compound & symmetry & method & result \\
\hline
BiInS3 & #11 & r2SCAN meta-GGA & conventional cell volume 256.5 Å³; number of formula units Z 2 \\
Na2Ni3Se4 & Fmmm & MACE-MPA-0 (machine-learned potential) & unit cell volume (36 atoms) 732.6 Å³ \\